Simulation summary

compound; symmetry; case; theory; remark; result
CuGeAsS; R3m; V_As defect, under the most favorable growth conditions for the defect; r2SCAN with HSE06 band edges; further charges may be stable; defect formation energy at the valence band maximum (q = -3) 3.10 eV
BiInTe2; R3m; Pm_Bi defect, under the most favorable growth conditions for the defect; r2SCAN+rVV10 with HSE06 band edges; The perfect crystal gains by a distortion that a defect or a carrier set off in another calculation, so it is probably unstable at 0 K, and these numbers are for the undistorted form; defect formation energy at the valence band maximum (q = 0) 0.05 eV
Ba4Sn3O10; I4/mmm; V_Sn defect, 2a site (0, 0, 0), most favorable growth conditions for the defect; r2SCAN with HSE06 band edges; -; "defect formation energy at the valence band maximum (q = +4) 3.19 eV; defect formation energy at the valence band maximum (q = +1) 4.91 eV; defect formation energy at the valence band maximum (q = 0) 6.17 eV; defect formation energy at the valence band maximum (q = -1) 7.75 eV; defect formation energy at the valence band maximum (q = -3) 10.82 eV; defect formation energy at the valence band maximum (q = -4) 12.57 eV"
Sr6SnO8; Fm-3m; interstitial Sn, in the growth that favours it most; r2SCAN with HSE06 band edges; further charges may be stable; "defect formation energy at the valence band maximum (q = +4) -8.06 eV; defect formation energy at the valence band maximum (q = +3) -6.45 eV; defect formation energy at the valence band maximum (q = +2) -4.79 eV; defect formation energy at the valence band maximum (q = 0) 2.23 eV"
Cu2SiTe3; Cc; Cu_i defect, under the most favorable growth conditions for the defect; r2SCAN+rVV10 with HSE06 band edges; further charges may be stable; "defect formation energy at the valence band maximum (q = +1) 0.76 eV; defect formation energy at the valence band maximum (q = 0) 1.52 eV; defect formation energy at the valence band maximum (q = -1) 2.25 eV"
Tb3CuSnS7; P63; Sn vacancy, in the growth that favours it most; r2SCAN with HSE06 band edges; -; "defect formation energy at the valence band maximum (q = +2) 1.49 eV; defect formation energy at the valence band maximum (q = 0) 3.00 eV; defect formation energy at the valence band maximum (q = -2) 5.54 eV; defect formation energy at the valence band maximum (q = -4) 9.04 eV"
KCdSb; P4/nmm; K on Cd's site, in the growth that favours it most; r2SCAN+rVV10 with HSE06 band edges; -; "defect formation energy at the valence band maximum (q = 0) 1.01 eV; defect formation energy at the valence band maximum (q = -1) 1.04 eV"
calcium ferrite-type SrIn2O4; -; Sn_In defect, Wyckoff 4c, x = 0.08, y = 0.25, z = 0.89, in the chemical potential limit that most favors the defect; r2SCAN with HSE06 band edges; further charges may be stable; "defect formation energy at the valence band maximum (q = +1) -2.96 eV; defect formation energy at the valence band maximum (q = 0) 0.48 eV"
Ag2GeO3; P2_12_12_1; H_i defect, chemical potential limit: equilibrium with host decomposition phases; r2SCAN with HSE06 band edges; -; "defect formation energy at the valence band maximum (q = +1) 0.00 eV; defect formation energy at the valence band maximum (q = 0) 1.22 eV"
Ca4LaO(BO3)3; Cm; V_Ca defect, Wyckoff position 4b at (0.13, 0.32, 0.34), most favourable chemical potential limit for the defect; r2SCAN with HSE06 band edges; further charges may be stable; "defect formation energy at the valence band maximum (q = +2) 4.44 eV; defect formation energy at the valence band maximum (q = -1) 4.54 eV; defect formation energy at the valence band maximum (q = -2) 6.62 eV"
NaLi2CuBr4; I-42m; Mg on Cu's site, in equilibrium with the phases into which the crystal would decompose; r2SCAN+rVV10 with HSE06 band edges; further charges may be stable; "defect formation energy at the valence band maximum (q = +1) -0.17 eV; defect formation energy at the valence band maximum (q = -1) 7.17 eV"
ordered ZnTe0.5Se0.5; P3m1; V_Se defect, under the most favorable growth conditions for the defect; r2SCAN+rVV10 with HSE06 band edges; -; "defect formation energy at the valence band maximum (q = +2) 1.04 eV; defect formation energy at the valence band maximum (q = +1) 2.00 eV; defect formation energy at the valence band maximum (q = 0) 2.10 eV"